Simulation summary

Cs2CaEuSb2 (P-4m2) by r2SCAN+rVV10 shifted to the HSE06 gap → refractive index in the long-wavelength limit 2.31, high-frequency dielectric constant 5.33, real refractive index (589 nm) 2.71, double refraction at long wavelengths 0.009, 589 nm birefringence 0.051, direct-transition absorption onset at α = 1 × 10⁴ cm⁻¹ 2.10 eV
Fr2SiB4O9 (C2) by r2SCAN shifted to the HSE06 gap → refractive index in the long-wavelength limit 1.61, high-frequency dielectric constant 2.58, real refractive index (589 nm) 1.62, double refraction at long wavelengths 0.022, 589 nm birefringence 0.023, Abbe no. 76
NaLiUS3 (P2_1/m) by r2SCAN shifted to the HSE06 gap → refractive index in the long-wavelength limit 2.22, high-frequency dielectric constant 4.93, real refractive index (589 nm) 2.35, double refraction at long wavelengths 0.243, 589 nm birefringence 0.369, direct-transition absorption onset at α = 1 × 10⁴ cm⁻¹ 2.57 eV
RbKPdCl4 (Pmmm) by r2SCAN+rVV10 shifted to the HSE06 gap → refractive index in the long-wavelength limit 1.71, high-frequency dielectric constant 2.94, real refractive index (589 nm) 1.75, double refraction at long wavelengths 0.194, 589 nm birefringence 0.224, Abbe no. 26
Bi4Ta2O11 (P-1) by r2SCAN shifted to the HSE06 gap → refractive index in the long-wavelength limit 2.31, high-frequency dielectric constant 5.35, real refractive index (589 nm) 2.40, double refraction at long wavelengths 0.038, 589 nm birefringence 0.040, Abbe no. 21
Sr3HfV2O9 (C2) by r2SCAN+U shifted to the HSE06 gap → refractive index in the long-wavelength limit 2.20, high-frequency dielectric constant 4.86, real refractive index (589 nm) 2.33, double refraction at long wavelengths 0.072, 589 nm birefringence 0.099, direct-transition absorption onset at α = 1 × 10⁴ cm⁻¹ 2.95 eV
NaNbSe2 (P6_3/mmc) by r2SCAN shifted to the HSE06 gap → refractive index in the long-wavelength limit 3.38, high-frequency dielectric constant 11.4, real refractive index (589 nm) 3.99, double refraction at long wavelengths 0.845, 589 nm birefringence 1.326, direct-transition absorption onset at α = 1 × 10⁴ cm⁻¹ 1.52 eV
Ca5In2As6 (Pbam) by r2SCAN+rVV10 shifted to the HSE06 gap → refractive index in the long-wavelength limit 3.18, high-frequency dielectric constant 10.1, real refractive index (589 nm) 3.68, double refraction at long wavelengths 0.292, 589 nm birefringence 0.362, direct-transition absorption onset at α = 1 × 10⁴ cm⁻¹ 1.46 eV
Rb2LiGaBi2 (Ibam) by r2SCAN+rVV10 shifted to the HSE06 gap → refractive index in the long-wavelength limit 3.20, high-frequency dielectric constant 10.2, real refractive index (589 nm) 4.17, double refraction at long wavelengths 0.397, 589 nm birefringence 1.304, direct-transition absorption onset at α = 1 × 10⁴ cm⁻¹ 1.11 eV
Mn2Ge2O7 (C2/m) by r2SCAN+U shifted to the HSE06 gap → refractive index in the long-wavelength limit 2.11, high-frequency dielectric constant 4.47, real refractive index (589 nm) 2.48, double refraction at long wavelengths 0.531, 589 nm birefringence 1.381, direct-transition absorption onset at α = 1 × 10⁴ cm⁻¹ 2.02 eV
Tl5InO4 (C2/m) by r2SCAN+rVV10 shifted to the HSE06 gap → refractive index in the long-wavelength limit 3.04, high-frequency dielectric constant 9.22, real refractive index (589 nm) 3.30, double refraction at long wavelengths 0.341, 589 nm birefringence 0.181, direct-transition absorption onset at α = 1 × 10⁴ cm⁻¹ 1.29 eV
MgBr2 (P-3m1) by r2SCAN+rVV10 shifted to the HSE06 gap → refractive index in the long-wavelength limit 1.84, high-frequency dielectric constant 3.40, real refractive index (589 nm) 1.88, double refraction at long wavelengths 0.025, 589 nm birefringence 0.028, Abbe no. 38
tetragonal K2ReCl6 (P4/mnc) by r2SCAN+rVV10 shifted to the HSE06 gap → refractive index in the long-wavelength limit 1.86, high-frequency dielectric constant 3.44, real refractive index (589 nm) 1.91, double refraction at long wavelengths 0.005, 589 nm birefringence 0.011, Abbe no. 18
Rb2MnF5 (P4/mmm) by r2SCAN+U shifted to the HSE06 gap → refractive index in the long-wavelength limit 1.44, high-frequency dielectric constant 2.07, real refractive index (589 nm) 1.45, double refraction at long wavelengths 0.040, 589 nm birefringence 0.042, Abbe no. 65
PrCuO2 (R-3m) by r2SCAN shifted to the HSE06 gap → refractive index in the long-wavelength limit 2.04, high-frequency dielectric constant 4.18, real refractive index (589 nm) 2.13, double refraction at long wavelengths 0.129, 589 nm birefringence 0.163, Abbe no. 16
Li5CrCl8 (Cmmm) by r2SCAN+U shifted to the HSE06 gap → refractive index in the long-wavelength limit 1.76, high-frequency dielectric constant 3.10, real refractive index (589 nm) 1.79, double refraction at long wavelengths 0.011, 589 nm birefringence 0.013, Abbe no. 32
C9H11ClN4 (P-1) by r2SCAN+rVV10 shifted to the HSE06 gap → refractive index in the long-wavelength limit 1.77, high-frequency dielectric constant 3.14, real refractive index (589 nm) 1.83, double refraction at long wavelengths 0.518, 589 nm birefringence 0.612, Abbe no. 17
conichalcite (CaCu(AsO4)(OH)) by r2SCAN shifted to the HSE06 gap → refractive index in the long-wavelength limit 1.77, high-frequency dielectric constant 3.15, real refractive index (589 nm) 1.80, double refraction at long wavelengths 0.044, 589 nm birefringence 0.050, Abbe no. 40; vs experiment: refractive index = 1.846 (conichalcite, single crystal, at 589 nm, greatest principal value, natural crystal, minor V for As)
LiSeH (Ama2) by r2SCAN shifted to the HSE06 gap → refractive index in the long-wavelength limit 1.83, high-frequency dielectric constant 3.36, real refractive index (589 nm) 1.88, double refraction at long wavelengths 0.050, 589 nm birefringence 0.047, Abbe no. 26
Rb3YNp2Te6 (C2/m) by r2SCAN+rVV10 shifted to the HSE06 gap → refractive index in the long-wavelength limit 2.48, high-frequency dielectric constant 6.16, real refractive index (589 nm) 3.05, double refraction at long wavelengths 0.276, 589 nm birefringence 0.975, direct-transition absorption onset at α = 1 × 10⁴ cm⁻¹ 1.98 eV
SrUBr6 (C2/c) by r2SCAN+rVV10 shifted to the HSE06 gap → refractive index in the long-wavelength limit 1.75, high-frequency dielectric constant 3.08, real refractive index (589 nm) 1.79, double refraction at long wavelengths 0.028, 589 nm birefringence 0.032, Abbe no. 32
Rb2KCrH6 (Fm-3m) by r2SCAN shifted to the HSE06 gap → refractive index in the long-wavelength limit 1.67, high-frequency dielectric constant 2.79, real refractive index (589 nm) 1.70, Abbe no. 33, direct-transition absorption onset at α = 1 × 10⁴ cm⁻¹ 5.32 eV, calculated absorption onset relative to the band gap 0.20 eV
C10H12IN3O (P-1) by r2SCAN+rVV10 shifted to the HSE06 gap → refractive index in the long-wavelength limit 1.86, high-frequency dielectric constant 3.46, real refractive index (589 nm) 1.93, double refraction at long wavelengths 0.449, 589 nm birefringence 0.542, Abbe no. 14
ordered CsI0.5Br0.5 (R-3m) by r2SCAN+rVV10 shifted to the HSE06 gap → refractive index in the long-wavelength limit 1.67, high-frequency dielectric constant 2.78, real refractive index (589 nm) 1.70, double refraction at long wavelengths 0.003, 589 nm birefringence 0.004, Abbe no. 31
NaTm(SeO4)2 (P-1) by r2SCAN shifted to the HSE06 gap → refractive index in the long-wavelength limit 1.74, high-frequency dielectric constant 3.03, real refractive index (589 nm) 1.76, double refraction at long wavelengths 0.057, 589 nm birefringence 0.059, Abbe no. 54
Cs3KAs2O5 (Cm) by r2SCAN shifted to the HSE06 gap → refractive index in the long-wavelength limit 1.75, high-frequency dielectric constant 3.06, real refractive index (589 nm) 1.79, double refraction at long wavelengths 0.096, 589 nm birefringence 0.122, Abbe no. 22
Ba3SnTa2O9 (P-3m1) by r2SCAN shifted to the HSE06 gap → refractive index in the long-wavelength limit 2.19, high-frequency dielectric constant 4.79, real refractive index (589 nm) 2.29, double refraction at long wavelengths 0.052, 589 nm birefringence 0.081, direct-transition absorption onset at α = 1 × 10⁴ cm⁻¹ 2.93 eV
Fe3TiSb2(PO4)6 (P1) by r2SCAN+U shifted to the HSE06 gap → refractive index in the long-wavelength limit 1.91, high-frequency dielectric constant 3.65, real refractive index (589 nm) 1.92, double refraction at long wavelengths 0.138, 589 nm birefringence 0.028, direct-transition absorption onset at α = 1 × 10⁴ cm⁻¹ 1.02 eV
In2H2Te2SO11 (C2/c) by r2SCAN+rVV10 shifted to the HSE06 gap → refractive index in the long-wavelength limit 1.85, high-frequency dielectric constant 3.43, real refractive index (589 nm) 1.89, double refraction at long wavelengths 0.028, 589 nm birefringence 0.032, Abbe no. 36
LaAlGe2O7 (P2_1/c) by r2SCAN shifted to the HSE06 gap → refractive index in the long-wavelength limit 1.80, high-frequency dielectric constant 3.24, real refractive index (589 nm) 1.82, double refraction at long wavelengths 0.045, 589 nm birefringence 0.047, Abbe no. 53
Y2CrO6 (I-42m) by r2SCAN shifted to the HSE06 gap → refractive index in the long-wavelength limit 2.09, high-frequency dielectric constant 4.38, real refractive index (589 nm) 2.17, double refraction at long wavelengths 0.022, 589 nm birefringence 0.028, Abbe no. 18
LiSrGaN2 (C2/m) by r2SCAN shifted to the HSE06 gap → refractive index in the long-wavelength limit 2.28, high-frequency dielectric constant 5.18, real refractive index (589 nm) 2.38, double refraction at long wavelengths 0.021, 589 nm birefringence 0.022, Abbe no. 16